DFT results

r2SCAN with HSE06 band edges predicts that an O monovacancy (V_{O}) in tetragonal Ba3Hf2O7 (I4/mmm) (2b site (0, 0, 0.5), under growth conditions most favorable to the defect) (remark: further charges may be stable) has a formation energy E_f of the defect with charge +2 for a Fermi level at the top of the valence band of -6.25 eV, a formation energy E_f of the defect with charge +1 for a Fermi level at the top of the valence band of -2.94 eV and a formation energy E_f of the defect with charge 0 for a Fermi level at the top of the valence band of 1.40 eV.

r2SCAN with HSE06 band edges predicts that H at an interstitial site (H_{i}) in cubic Zn8Se7S (F-43m) (in the growth regime where the defect forms most readily) has a formation energy E_f of the defect with charge +1 for a Fermi level at the top of the valence band of 0.58 eV and a formation energy E_f of the defect with charge -1 for a Fermi level at the top of the valence band of 4.01 eV.

r2SCAN with HSE06 band edges gives an O monovacancy (V_{O}) in huntite-type neodymium gallium borate (Wyckoff position 18f (0.03, 0.22, 0.19), at the chemical potential limit most favorable to the defect) a formation energy E_f of the defect with charge +2 for a Fermi level at the top of the valence band of -4.76 eV, a formation energy E_f of the defect with charge +1 for a Fermi level at the top of the valence band of -0.49 eV, a formation energy E_f of the defect with charge 0 for a Fermi level at the top of the valence band of 2.64 eV, a formation energy E_f of the defect with charge -1 for a Fermi level at the top of the valence band of 8.03 eV and a formation energy E_f of the defect with charge -2 for a Fermi level at the top of the valence band of 13.06 eV.

r2SCAN+rVV10 with HSE06 band edges predicts that Bi on Ba's site in Ba2BiInS5 (Cmc21) (site 4a at 0 0.11 0, in the growth that favours it most) has a formation energy E_f of the defect with charge +1 for a Fermi level at the top of the valence band of -0.84 eV, a formation energy E_f of the defect with charge 0 for a Fermi level at the top of the valence band of 1.07 eV and a formation energy E_f of the defect with charge -1 for a Fermi level at the top of the valence band of 3.67 eV.